{"formula": "monoclinic NaTiVCl6", "sg": "C2/c", "xc": "r2SCAN+U", "conduction-band effective mass 5° off the bc-plane normal [m_e]": 12, "electron effective mass me* at 5° from c [m_e]": 50}
{"formula": "KLaGeSe4", "sg": "P21", "xc": "r2SCAN+rVV10", "me*[010] [m_e]": 0.46, "electron effective mass in a direction tilted 8 degrees from the a axis [m_e]": 1.4, "electron m* at 8° relative to the a–b plane normal [m_e]": 7.0}
{"formula": "triclinic NiCo5O12", "sg": "P-1", "xc": "r2SCAN+U+rVV10", "electron effective mass along [110] [m_e]": 2.3, "electron effective mass along [1−10] [m_e]": 3.8}
{"formula": "triclinic C19H13ClN2O2", "sg": "P-1", "xc": "r2SCAN+rVV10", "electron m* at 7° relative to [1−10] [m_e]": 7.9, "electron m* at 22° relative to [110] [m_e]": 10}
{"formula": "trigonal PbCrSbO6", "sg": "P-31c", "xc": "r2SCAN+U", "in-plane (ab) electron effective mass [m_e]": 0.27, "conduction-band effective mass along c [m_e]": 0.24}
{"formula": "orthorhombic TbErAg2Se4", "sg": "Cmm2", "xc": "r2SCAN", "effective electron mass in the a direction [m_e]": 0.40, "conduction-band effective mass along c [m_e]": 0.43, "me*[010] [m_e]": 0.57}
{"formula": "orthorhombic RbPm2F7", "sg": "Cmmm", "xc": "r2SCAN", "conduction-band effective mass along c [m_e]": 0.56, "effective electron mass in the a direction [m_e]": 0.61, "me*[010] [m_e]": 0.65}
{"formula": "tetragonal K2MgSnTe4", "sg": "I-42m", "xc": "r2SCAN+rVV10", "in-plane (ab) electron effective mass [m_e]": 0.39, "conduction-band effective mass along c [m_e]": 0.44}
{"formula": "Rb2TbErTe4", "sg": "P2/m", "xc": "r2SCAN+rVV10", "me*[010] [m_e]": 0.42, "electron effective mass in a direction tilted 3 degrees from the a axis [m_e]": 0.44, "electron m* at 3° relative to the a–b plane normal [m_e]": 0.73}
{"formula": "trigonal Ra3Ta2VO9", "sg": "P-3m1", "xc": "r2SCAN+U", "in-plane (ab) electron effective mass [m_e]": 1.1, "conduction-band effective mass along c [m_e]": 2.8}
{"formula": "orthorhombic SrMg14MnO16", "sg": "Pmmm", "xc": "r2SCAN+U", "me*[010] [m_e]": 0.36, "effective electron mass in the a direction [m_e]": 0.36, "conduction-band effective mass along c [m_e]": 0.37}
{"formula": "rhombohedral NaTlCa2Br6", "sg": "R3", "xc": "r2SCAN+rVV10", "in-plane (ab) electron effective mass [m_e]": 0.94, "conduction-band effective mass along c [m_e]": 0.76}
{"formula": "monoclinic K2PrErS4", "sg": "P2/m", "xc": "r2SCAN+rVV10", "me*[010] [m_e]": 0.47, "conduction-band effective mass 7° off the bc-plane normal [m_e]": 0.56, "electron effective mass me* at 7° from c [m_e]": 0.81}
{"formula": "triclinic Ti2V2O7", "sg": "P1", "xc": "r2SCAN+U", "electron m* at 11° relative to the a–b plane normal [m_e]": 2.4, "electron m* at 19° relative to [110] [m_e]": 5.5, "electron m* at 20° relative to [1−10] [m_e]": 11}
{"formula": "triclinic C28H24N6NiO4S4", "sg": "P-1", "xc": "r2SCAN+rVV10", "electron effective mass me* at 20° from c [m_e]": 3.9, "electron effective mass m* along a direction tilted 20° from the reciprocal axis b* [m_e]": 6.8}
{"formula": "NaNpTiO6", "sg": "P-31c", "xc": "r2SCAN", "in-plane (ab) electron effective mass [m_e]": 36}
{"formula": "monoclinic Na3Ti2VSe6", "sg": "C2/m", "xc": "r2SCAN", "effective electron mass in the a direction [m_e]": 0.93, "me*[010] [m_e]": 1.7}
{"formula": "orthorhombic MgTi2O4", "sg": "Imma", "xc": "r2SCAN+U", "conduction-band effective mass along c [m_e]": 5.0, "me*[010] [m_e]": 5.2, "effective electron mass in the a direction [m_e]": 10}
{"formula": "monoclinic AcMoO4Br", "sg": "C2/m", "xc": "r2SCAN", "electron effective mass in a direction tilted 7 degrees from the a axis [m_e]": 2.2, "electron m* at 7° relative to the a–b plane normal [m_e]": 2.6, "me*[010] [m_e]": 2.8}
{"formula": "K3Na2OsO6", "sg": "C2/m", "xc": "r2SCAN", "effective electron mass in the a direction [m_e]": 1.9, "me*[010] [m_e]": 2.3, "me* (⊥ ab) [m_e]": 26}
{"formula": "triclinic C10H15ClN4OSZn", "sg": "P-1", "xc": "r2SCAN+rVV10", "electron m* at 24° relative to [1−10] [m_e]": 15}
{"formula": "orthorhombic RbCaCuF6", "sg": "Imma", "xc": "r2SCAN", "me*[010] [m_e]": 1.7, "conduction-band effective mass along c [m_e]": 46}
{"formula": "tetragonal Ba6Zn6HfS14", "sg": "I4/mcm", "xc": "r2SCAN", "in-plane (ab) electron effective mass [m_e]": 3.1, "conduction-band effective mass along c [m_e]": 0.75}
{"formula": "LiCe3SiS7", "sg": "P63", "xc": "r2SCAN", "in-plane (ab) electron effective mass [m_e]": 38, "conduction-band effective mass along c [m_e]": 20}
{"formula": "trigonal NiTc2O8", "sg": "P-3m1", "xc": "r2SCAN+U+rVV10", "in-plane (ab) electron effective mass [m_e]": 5.8, "conduction-band effective mass along c [m_e]": 3.8}
{"formula": "monoclinic Na2TlMnO4", "sg": "P2/m", "xc": "r2SCAN+U", "me*[010] [m_e]": 1.1, "electron effective mass me* at 4° from c [m_e]": 1.4, "conduction-band effective mass 4° off the bc-plane normal [m_e]": 5.7}
{"formula": "monoclinic CsAgCu2S2", "sg": "C2/m", "xc": "r2SCAN+rVV10", "electron effective mass in a direction tilted 14 degrees from the a axis [m_e]": 0.36, "me*[010] [m_e]": 0.53, "electron m* at 14° relative to the a–b plane normal [m_e]": 0.74}
{"formula": "monoclinic Ba6TeSe5", "sg": "C2/m", "xc": "r2SCAN+rVV10", "electron m* at 12° relative to [10−1] [m_e]": 0.41, "electron effective mass perpendicular to that direction [m_e]": 0.42}
{"formula": "K2LaYTe4", "sg": "P2/m", "xc": "r2SCAN+rVV10", "electron effective mass in a direction tilted 4 degrees from the a axis [m_e]": 0.51, "me*[010] [m_e]": 0.53, "electron m* at 4° relative to the a–b plane normal [m_e]": 0.81}
{"formula": "CaHf4N6", "sg": "Cmcm", "xc": "r2SCAN", "effective electron mass in the a direction [m_e]": 0.36, "me*[010] [m_e]": 0.92, "conduction-band effective mass along c [m_e]": 1.9}
{"formula": "Li2Sc2NiPdPb2", "sg": "P-4m2", "xc": "r2SCAN", "in-plane (ab) electron effective mass [m_e]": 1.5, "conduction-band effective mass along c [m_e]": 0.69}
{"formula": "monoclinic Na2NiAlO4", "sg": "P2/m", "xc": "r2SCAN+U", "electron effective mass in a direction tilted 2 degrees from the a axis [m_e]": 1.1, "me*[010] [m_e]": 1.3, "electron m* at 2° relative to the a–b plane normal [m_e]": 3.7}